Calculated properties

low-cristobalite AlO4P, conduction-band electrons by r2SCAN with spin–orbit coupling -> Seebeck coefficient at 300 K and a carrier concentration of 1e+18 cm⁻³ -416 uV/K, Seebeck coefficient at 300 K and a carrier concentration of 1e+19 cm⁻³ -224 uV/K, Seebeck coefficient at 300 K and a carrier concentration of 1e+20 cm⁻³ -74 uV/K
a-SiC0.613 (2.280 g/cm3) by r2SCAN+rVV10 (remark: a learned potential made the glass; this method failed its lab check; its conductivities tend to be low) -> κ_AF(100 K) 0.367 W m⁻¹ K⁻¹, κ_AF(150 K) 0.544 W m⁻¹ K⁻¹, κ_AF(200 K) 0.659 W m⁻¹ K⁻¹, κ_AF(250 K) 0.734 W m⁻¹ K⁻¹, κ_AF(400 K) 0.841 W m⁻¹ K⁻¹, κ_AF(500 K) 0.872 W m⁻¹ K⁻¹
ScIr7 (space group Fm-3m) by r²SCAN -> E_form -0.39 eV/atom
triclinic FSeTe (space group P-1) by r2SCAN+rVV10 -> wavelength at the reflectance minimum 460 nm, dip reflectivity R_dip 39 %
hexagonal lanthanum beryllium aluminum sulfide La3BeAlS7 (space group P63), Ni substitutional on Al (NiAl) by HSE06 -> (1+/0) CTL above the VBM 0.01 eV, (1+/0) CTL below the CBM 3.00 eV, (0/1-) CTL above the VBM 0.12 eV, (0/1-) CTL below the CBM 2.89 eV, (1-/2-) CTL above the VBM 2.26 eV, (1-/2-) CTL below the CBM 0.74 eV
tetragonal Br5ITl2Zr (space group I4mm) by DD-RSH-CAM -> calculated band gap 4.31 eV
monoclinic BaFO4Re (space group C2/m) by r²SCAN -> electric field gradient V_zz at Ba -9.10 ×10²¹ V/m², η_Q(Ba) 0.14, magnitude of the Ba quadrupole coupling constant 51.9 MHz, highest pure quadrupole resonance frequency of barium 26.0 MHz, electric field gradient V_zz at Re 21.6 ×10²¹ V/m², η_Q(Re) 0.47
monoclinic Ge3SeTe2 (space group C2/m) by r2SCAN+rVV10 -> energy above the convex hull 73 meV atom⁻¹, cohesive energy per atom 3.37 eV/atom, density 6.17 g/cm3, formation enthalpy with spin-orbit coupling -0.047 eV/atom
orthorhombic strontium indium arsenide SrInAs (space group Pnma) by HSE06 with spin–orbit coupling -> a-axis electrical conductivity per relaxation time σ/τ of the undoped material at 300 K 18 ×10¹⁸ per Ω m s, a-axis electrical conductivity per relaxation time σ/τ of the undoped material at 600 K 20 ×10¹⁸ per Ω m s, a-axis electrical conductivity per relaxation time σ/τ of the undoped material at 900 K 22 ×10¹⁸ per Ω m s, undoped electrical conductivity over relaxation time along the b axis at 300 K 51 ×10¹⁸ per Ω m s, undoped electrical conductivity over relaxation time along the b axis at 600 K 58 ×10¹⁸ per Ω m s, undoped electrical conductivity over relaxation time along the b axis at 900 K 68 ×10¹⁸ per Ω m s
tetragonal AgAlGeSe4 (space group I-4) by r2SCAN with spin–orbit coupling -> undoped Seebeck coefficient at 900 K -547 uV/K
triclinic C2H2BClF3N (space group P-1) by HSE06 -> calculated E_g^dir 6.26 eV, calculated fundamental gap including spin–orbit effects 6.26 eV
monoclinic BrC2ILa2N4 (space group Pm) by PBEsol -> polycrystalline shear wave velocity 2.590 km/s, elastic-constant Debye temperature T_D 333.1 K
tetragonal tungsten molybdenum silicide WMo4Si3 (space group I4/mcm) by r²SCAN -> ε_2 at 3 eV excluding the intraband (Drude) term 19, ε_2 at 5 eV excluding the intraband (Drude) term 12
monoclinic silver manganese iodide AgMn3I8 (space group C2/m) by r2SCAN+U+rVV10 -> magnetic moment on the silver atom -0.16 Bohr magnetons
tetragonal scandium zirconium indium oxide Sc2ZrInO (space group P4/mmm) by r²SCAN -> volume per atom 17.7 Å³ per atom
Sr2CuO2Cl (space group R-3m) by r²SCAN -> high-frequency dielectric constant ε_∞ 3.48, ε_ion 3.87, refractive index (RI) 1.86, birefringence magnitude 0.101, optical reflectivity at photon energies below E_g 0.091, α_e 13.8 Å³ per formula unit
monoclinic Al2AsGa2P3 (space group Pm), neutral P-site vacancy (VP) (site 3 of 3), 32-atom cell, from the pure elements by SevenNet-l3i5+D3(BJ) (machine-learned potential) -> formation enthalpy 3.55 eV
monoclinic Bi2CuO12Se4 (space group P21/c) by HSE06 -> high-frequency dielectric constant ε_∞ 3.77, refractive index (RI) 1.94, birefringence magnitude 0.139, optical reflectivity at photon energies below E_g 0.102, α_e 33.9 Å³ per formula unit
orthorhombic La2MoO12Te3 (space group Pnma) by r²SCAN -> elastic modulus c11 81.0 GPa, elastic modulus c12 40.6 GPa, elastic modulus c13 38.2 GPa, elastic modulus c22 114 GPa, elastic modulus c23 31.0 GPa, elastic modulus c33 69.1 GPa
tetragonal zirconium niobium nitride ZrNbN (space group P4/nmm) by HSE06 (remark: doubtful: it includes the strain energy of another functional's geometry) -> E_form -1.22 eV/atom
rhombohedral indium gallium selenide In3GaSe4 (space group R3m), +2% biaxial strain in the (0001) plane, other dimensions held by HSE06+D3 -> calculated lowest direct band-gap energy E_dir 0.897 eV, E_strained − E_unstrained 5.890 meV atom⁻¹, average in-plane stress (tensile positive) 1.675 GPa
KTl2InF4 (space group Pm) by PET-MAD-S 1.6 (machine-learned potential) (remark: doubtful: the cell and its end members may not have kept one structure) -> alloy formation enthalpy from the Pm parent compounds KTl3F4 and KIn3F4 -7.593 meV atom⁻¹
orthorhombic potassium sodium thallium arsenide K2NaTlAs2 (space group Ibam) by r2SCAN+rVV10 -> hole eff. mass (a direction) 0.47 m_e, c-axis hole effective mass 0.89 m_e
Zr4AlIn (space group Pm) by HSE12s -> near-Fermi-level density of states (DOS, window half-width ≈ 0.4 eV) 0.770 states/eV per atom